tetragonal HfTaSe (P4/nmm)
functional: r2SCAN+D3(BJ)
cell volume V: 118.3 Å³
number of atoms in the cell: 6

trigonal GeSb₂Se₆ (P3̄1m)
functional: r2SCAN+rVV10
cell volume V: 235.5 Å³
number of atoms in the cell: 9

tetragonal MgCu₂SiTe₄ (I4̄2m)
functional: r²SCAN
cell volume V (Z = 2): 444.3 Å³

tetragonal Ti₃Co₂Ag (P4/mmm)
functional: optPBE-vdW
cell volume V: 88.07 Å³
number of formula units Z: 1
volume per atom: 14.68 Å³

orthorhombic Ca₃Al₄O₉ (Cmm2)
functional: HSE
cell volume V (Z = 6): 1206 Å³

orthorhombic In₂STe₂ (Imm2)
functional: PET-OMAD-S (machine-learned potential)
cell volume V (Z = 2): 317.3 Å³

HfNbC2 (P4/mmm)
functional: GGA-PBE
cell volume V (Z = 1): 47.41 Å³

CaCu5 (F-43m)
functional: rSCAN
cell volume V: 345.4 Å³
number of atoms in the cell: 24

β-HGaO2 (Pmn21)
functional: GGA-PBE
cell volume V (8 atoms): 65.92 Å³

CuPt-type Ga₂AsSb
functional: PET-MAD-S 1.6 (machine-learned potential)
cell volume V (hexagonal axes): 310.1 Å³
number of formula units Z: 3

triclinic Sr₂C₇P (P1̄)
functional: r²SCAN
cell volume V: 934.2 Å³
number of atoms in the cell: 60

triclinic Ag₂Si₄BiAs₅ (P1)
functional: PET-OMAD-S (machine-learned potential)
cell volume V (12 atoms): 279.6 Å³
volume per atom: 23.30 Å³

tetragonal TiCo₂Al (P4/mmm)
functional: GGA-PBE
cell volume V: 49.54 Å³
number of formula units Z: 1
volume per atom: 12.39 Å³

tetragonal Be₄BP (I4₁/amd)
functional: r²SCAN
cell volume V (Z = 4): 230.4 Å³

monoclinic Rh₂SbTe₃ (Pm)
functional: r²SCAN
cell volume V: 142.0 Å³
number of atoms in the cell: 6

tetragonal TaMo₄ (I4/mmm)
functional: GGA-PBEsol
cell volume V: 157.4 Å³
number of formula units Z: 2

orthorhombic Sr₃Bi₂Fe₂O₉ (Imm2)
functional: r2SCAN+U
cell volume V: 491.5 Å³
number of formula units Z: 2

orthorhombic Cu₂ZnSiSe₄ (Pmn2₁)
functional: MACE-MPA-0 (machine-learned potential)
cell volume V: 350.2 Å³
number of formula units Z: 2

hexagonal In₂GaAlO₆ (P6̄m2)
functional: MACE-MPA-0 (machine-learned potential)
cell volume V: 116.3 Å³
number of formula units Z: 1

hexagonal ScPtZn (P6̄2m)
functional: BEEF-vdW
cell volume V (9 atoms): 161.1 Å³
volume per atom: 17.90 Å³

hexagonal Ti₂Se (P6₃/mmc)
functional: HSE
cell volume V: 102.9 Å³
number of atoms in the cell: 6

hexagonal TiBNP (P6̄m2)
functional: LDA
cell volume V (Z = 1): 46.45 Å³
volume per atom: 11.61 Å³

Y2Ru2Zn (Immm)
functional: PET-MAD-S 1.6 (machine-learned potential)
cell volume V (Z = 2): 201.0 Å³
volume per atom: 20.10 Å³

cubic NbO₂ (Pa3̄)
functional: r²SCAN
cell volume V: 129.0 Å³
number of atoms in the cell: 12

tetragonal RuCoSi₂ (P4/mmm)
functional: GGA-PBEsol
cell volume V: 45.68 Å³
number of formula units Z: 1

rhombohedral LiCrTe₂ (R3̄m)
functional: GGA-PBEsol
cell volume V (hexagonal axes, Z = 3): 333.0 Å³
volume per atom: 27.75 Å³

cubic LiCuTi₄S₈ (F4̄3m)
functional: GFN1-xTB (tight binding)
cell volume V: 972.9 Å³
number of formula units Z: 4

trigonal Pt₂Al₃ (P3̄m1)
functional: RPBE
cell volume V (Z = 1): 82.90 Å³
volume per atom: 16.58 Å³

perovskite-type RbNbO3 (Amm2)
functional: r²SCAN
cell volume V (10 atoms): 139.9 Å³
volume per atom: 13.99 Å³

cubic CsSnCl₃ (Pm3̄m)
functional: r²SCAN
cell volume V (Z = 1): 172.8 Å³

tetragonal CoPt₄Be₃ (P4/mmm)
functional: r²SCAN
cell volume V (Z = 1): 95.20 Å³

orthorhombic CsCoCrO₄ (Pmmn)
functional: PBE+U
cell volume V: 408.8 Å³
number of formula units Z: 4
volume per atom: 14.60 Å³